First-principles data

KTaS5 in P21/c was studied in r2SCANh, of the electrons alone, at long wavelengths, where its birefringence equals 0.538 and its index of refraction (n) equals 2.263.

Within r2SCANh, of the electrons alone, at long wavelengths, MgGa(CN2)2(OH) in P1 is found to have a birefringence of 0.387 and an index of refraction (n) of 1.716.

GeLa$_2$O$_2$P$_2$ in P$\bar{4}$m2 was studied in r2SCANh, of the electrons alone, at long wavelengths, where its birefringence equals 0.380 and its index of refraction (n) equals 2.887.

Within r2SCANh, of the electrons alone, at long wavelengths, NaZnAsO4 in #173 is found to have a birefringence of 0.029 and an index of refraction (n) of 1.645.